DFT results

cubic ordered AlSb₀.₂₅As₀.₇₅ in P4̄3m, #215 was studied in r²SCAN, where its average static dielectric constant equals 10.6, its average polar phonon energy equals 47 meV and its mean phonon frequency equals 29 meV.